LiGeSbTe3 (P3m1)
functional: r2SCAN+rVV10
heat of formation: -0.34 eV atom⁻¹

CsGeH3 (Cm)
functional: r2SCAN meta-GGA
heat of formation: -0.20 eV atom⁻¹

WAl3B8 (P6/mmm)
functional: r2SCAN meta-GGA
heat of formation: -0.01 eV atom⁻¹

SrGa3Si3 (Pm-3n)
functional: r2SCAN meta-GGA
heat of formation: -0.07 eV atom⁻¹

RaPb2F6 (Immm)
functional: r2SCAN+rVV10
heat of formation: -3.08 eV atom⁻¹

BeMnAl2O6 (Pmn21)
functional: r2SCAN+U
heat of formation: -2.85 eV atom⁻¹

Li2EuTe2 (P-3m1)
functional: r2SCAN+rVV10
heat of formation: -1.49 eV atom⁻¹

RhAl3 (Pm-3n)
functional: DFT (PBE)
heat of formation: -0.59 eV atom⁻¹

FeMoO4Cl (P4/nmm)
functional: r2SCAN+U+rVV10
heat of formation: -1.67 eV atom⁻¹

MoBe2C2 (P63/mmc)
functional: DFT (PBE)
heat of formation: -0.19 eV atom⁻¹

ordered Na1.75Li0.25S (P-43m)
functional: r2SCAN meta-GGA
remark: doubtful: it includes the strain energy of another functional's geometry
heat of formation: -1.29 eV atom⁻¹

LiGeBr3 (Pna21)
functional: r2SCAN meta-GGA
heat of formation: -1.00 eV atom⁻¹

K2Be5H12 (P1), NSP calculation
functional: r2SCAN meta-GGA
heat of formation: -0.20 eV atom⁻¹

BaRu2Sb2 (I4/mmm)
functional: r2SCAN+rVV10
heat of formation: -0.52 eV atom⁻¹

CsAgP2O6 (C2)
functional: r2SCAN meta-GGA
heat of formation: -2.06 eV atom⁻¹

Ba2Pt3O8 (C2/m)
functional: r2SCAN+rVV10
heat of formation: -1.48 eV atom⁻¹